| crystal | symmetry | method | remark | result |
|---|---|---|---|---|
| B2O6PbTi | R-3 | r²SCAN | - | conventional cell volume (hexagonal axes) 342.3 Å³; number of formula units Z 3 |
| CaCd2Sb2 | C2/m | PET-OMAD-S (machine-learned potential) | - | conventional cell volume (10 atoms) 278.3 Å³ |
| Al2CuNi2Pd | Amm2 | r²SCAN+rVV10 | - | conventional cell volume 147.2 Å³; number of formula units Z 2; volume per atom 12.27 Å³ |
| L10 NiPd | P4/mmm | r²SCAN | - | conventional cell volume 25.80 Å³; number of formula units Z 1 |
| As4La3Pd3 | I-43d | MACE-MPA-0 (machine-learned potential) | - | conventional cell volume (40 atoms) 914.5 Å³ |
| C3Nb2Zr2 | C2/m | r²SCAN | - | conventional cell volume (Z = 2) 193.2 Å³ |
| Al3Co2Ni | P4/mmm | r²SCAN | - | conventional cell volume (Z = 1) 68.44 Å³ |
| NbO5Ta | Pmn21 | MACE-MPA-0 (machine-learned potential) | - | conventional cell volume 202.2 Å³; number of formula units Z 2; volume per atom 14.44 Å³ |
| CaTiO3 | P21/c | r²SCAN | - | conventional cell volume 256.4 Å³; number of formula units Z 4 |
| CuMnO6Te | C2 | r²SCAN | - | conventional cell volume 193.0 Å³; number of atoms in the cell 18 |
| β-Hg2MoO4 | P21/c | r²SCAN+rVV10 | - | conventional cell volume (Z = 4) 485.8 Å³; volume per atom 17.35 Å³ |
| AsCuSe | Pnma | PBEsol | - | conventional cell volume 253.0 Å³; number of formula units Z 4 |
| HfSi4Ti | Amm2 | PET-MAD-S 1.6 (machine-learned potential) | - | conventional cell volume (12 atoms) 181.5 Å³ |
| AuCaSb | P63/mmc | r²SCAN | - | conventional cell volume (6 atoms) 153.8 Å³; volume per atom 25.63 Å³ |
| SnCuO2 | P4mm | PBE+D3(BJ) | - | conventional cell volume (4 atoms) 61.18 Å³ |
| MgNH | P4/nmm | r²SCAN | - | conventional cell volume 67.98 Å³; number of formula units Z 2 |
| Cs2F6Si | Fm-3m | PET-MAD-S 1.6 (machine-learned potential) | - | conventional cell volume 701.1 Å³; number of atoms in the cell 36; volume per atom 19.47 Å³ |
| MgO4Sn2 | C2/m | SevenNet-0 (machine-learned potential) | - | conventional cell volume (Z = 4) 396.3 Å³ |
| TlSe-type STl | - | r²SCAN | - | conventional cell volume (16 atoms) 428.0 Å³ |
| GaInPSb | Pmm2 | PET-OMAD-S (machine-learned potential) | - | conventional cell volume 107.1 Å³; number of formula units Z 1; volume per atom 26.79 Å³ |
| RuScZn5 | P4/mmm | MS-PBEl | doubtful: the differences between the cells may be largely numerical noise or rounding | conventional cell volume (7 atoms) 117.6 Å³ |
| LiOsPbV | F-43m | SCAN | - | conventional cell volume 242.1 Å³; number of formula units Z 4; volume per atom 15.13 Å³ |
| GaNb4O8 | F-43m | r²SCAN | - | conventional cell volume 619.5 Å³; number of formula units Z 4; volume per atom 11.91 Å³ |
| Al5Rh3 | P4mm | PET-OMat-S (machine-learned potential) | - | conventional cell volume (8 atoms) 119.5 Å³ |
| Al2GaLaSb4 | Cm | r²SCAN | - | conventional cell volume (Z = 2) 494.2 Å³ |
| AlAsGa2P2 | P-3m1 | GFN1-xTB (tight binding) | - | conventional cell volume 109.9 Å³; number of atoms in the cell 6; volume per atom 18.31 Å³ |
| LaScRuSi2 | I-4m2 | r²SCAN | - | conventional cell volume 195.0 Å³; number of atoms in the cell 10; volume per atom 19.50 Å³ |
| tetragonal zircon BiO4V | - | HSE06 | - | conventional cell volume (24 atoms) 342.6 Å³ |
| LaNb3O9 | P21/m | HSE06 | - | conventional cell volume (Z = 2) 383.5 Å³ |
| BaCuF4 | Cmc21 | r²SCAN | - | conventional cell volume (24 atoms) 344.6 Å³ |
| Au | R-3m | PBEsol | - | conventional cell volume (hexagonal axes) 153.0 Å³; number of atoms in the cell 9 |
| galena (PbS) | - | r²SCANh | - | conventional cell volume (8 atoms) 212.6 Å³ |